First-principles data

formula & space group & method & remark & result \\
\hline
Pb$_2$Cd$_2$Sn$_4$Te$_3$S$_5$ & #8 & PET-OMat-S (machine-learned potential) & - & unit-cell volume 922.9 Å³; number of formula units Z 2 \\
K2NiF4-type Ca$_2$SiO$_4$ & - & TM & - & unit-cell volume 149.5 Å³; number of formula units Z 2 \\
Sc$_2$CuAl$_3$ & #166 & r2SCAN & - & unit-cell volume (hexagonal axes, 18 atoms) 306.7 Å³; volume per atom 17.04 Å³ \\
Sc$_4$RuCo & #97 & r2SCAN & - & unit-cell volume 230.0 Å³; number of formula units Z 2 \\
KAc$_3$GeTe$_3$ & #160 & r2SCAN+rVV10 & - & unit-cell volume (hexagonal axes, Z = 3) 925.9 Å³ \\
Au$_5$PdSn$_2$ & #25 & SevenNet-l3i5 (machine-learned potential) & doubtful: it relaxed to a cell whose proportions differ from the given one's by over 8% & unit-cell volume (8 atoms) 155.0 Å³ \\
AlInGa2As4 & P-42m & r2SCAN & - & unit-cell volume (8 atoms) 193.1 Å³ \\
Li2FeTeO6 & Pc & r2SCAN & - & unit-cell volume 203.2 Å³; number of formula units Z 2 \\
SnCd$_2$HgS$_4$ & #121 & rMS-RPBEl & - & unit-cell volume (Z = 2) 453.2 Å³; volume per atom 28.32 Å³ \\
TbSiBO$_5$ & #14 & r2SCAN & - & unit-cell volume 338.6 Å³; number of atoms in the cell 32 \\
ScCo$_2$ZnGe$_2$ & #164 & MACE-MPA-0 (machine-learned potential) & - & unit-cell volume 88.48 Å³; number of atoms in the cell 6; volume per atom 14.75 Å³ \\
Sn$_2$GePb$_9$ & #156 & HISS & - & unit-cell volume 454.5 Å³; number of atoms in the cell 12; volume per atom 37.87 Å³ \\
AgInPt$_3$O$_8$ & #160 & PBEsol & - & unit-cell volume (hexagonal axes, Z = 3) 494.2 Å³ \\
Ta$_6$HfRu & #47 & PBEsol & - & unit-cell volume (8 atoms) 139.4 Å³ \\
Bi$_2$CdSe$_4$ & #166 & r2SCAN+rVV10 & - & unit-cell volume (hexagonal axes) 571.2 Å³; number of atoms in the cell 21 \\
Ra$_2$SiO$_4$ & #15 & r2SCAN & - & unit-cell volume (56 atoms) 1023 Å³ \\